DFT results

Calculations on holes in fergusonite LuNbO4 with r2SCAN+SOC yield a thermopower S with 1e+18 carriers/cm³ at 300 K of 652 μV/K, a thermopower S with 1e+19 carriers/cm³ at 300 K of 454 μV/K, a thermopower S with 1e+20 carriers/cm³ at 300 K of 262 μV/K and a thermopower S with 1e+21 carriers/cm³ at 300 K of 103 μV/K.

Calculations on holes in NaBaBO3 (C2/m, #12) with HSE06+SOC (remark: The holes are so heavy that they may hop rather than move in bands, which the calculation assumes) yield a thermopower S with 1e+18 carriers/cm³ at 300 K of 717 μV/K, a thermopower S with 1e+19 carriers/cm³ at 300 K of 519 μV/K, a thermopower S with 1e+20 carriers/cm³ at 300 K of 323 μV/K and a thermopower S with 1e+21 carriers/cm³ at 300 K of 144 μV/K.